DFT results

silver subfluoride (Ag2F) was studied in PBEsol, where its volume of the unit cell (3 atoms) equals 43.17 Å³.
BaMn3Se4 [Ama2] was studied in r²SCAN, where its volume of the unit cell equals 891.2 Å³, its number of atoms in the cell equals 32 and its volume per atom equals 27.85 Å³.
Within SevenNet-0 (machine-learned potential), strontium lanthanum aluminate (SrLaAlO4) [I4mm] is found to have a volume of the unit cell of 181.1 Å³ and a number of formula units Z of 2.
Within MACE-MPA-0+D3(BJ) (machine-learned potential), In2Al3PAs4 [Imm2] is found to have a volume of the unit cell of 486.8 Å³, a number of atoms in the cell of 20 and a volume per atom of 24.34 Å³.
Within WC, V2BC [Amm2] is found to have a volume of the unit cell of 68.19 Å³ and a number of atoms in the cell of 8.
Hf8O15 [Imm2] was studied in r²SCAN, where its volume of the unit cell equals 526.7 Å³ and its number of formula units Z equals 2.
Within PET-OMat-S (machine-learned potential), Sn9Si [R3m] is found to have a volume of the unit cell (hexagonal axes) of 1051 Å³, a number of formula units Z of 3 and a volume per atom of 35.04 Å³.
Within r²SCAN, Ni2RuTaRe2O11F [Amm2] is found to have a volume of the unit cell (36 atoms) of 390.2 Å³ and a volume per atom of 10.84 Å³.
Within r2SCAN+rVV10, RaSn3S4 [Pm] is found to have a volume of the unit cell of 218.6 Å³, a number of atoms in the cell of 8 and a volume per atom of 27.33 Å³.
Within AM05, InGa2Al2P5 [Imm2] is found to have a volume of the unit cell (20 atoms) of 425.8 Å³.
Within LDA, GeBi2Te4 [R-3m] is found to have a volume of the unit cell (hexagonal axes) of 650.4 Å³ and a number of atoms in the cell of 21.
Within r²SCAN, Zr2Fe2Ni5 [C2/m] is found to have a volume of the unit cell (18 atoms) of 235.6 Å³ and a volume per atom of 13.09 Å³.